According to HSE06, C on N's site in Sr2NbN3 (space group C2/c) (site 4e at 0 0.59 0.25) has a transition level above valence band (+3/+2) of 0.90 eV and a transition level below conduction band (+3/+2) of 2.46 eV.

At the r²SCAN+U level, Na2FeGeCl6 (space group P1) shows a magnetic moment of 0.00 μB/atom.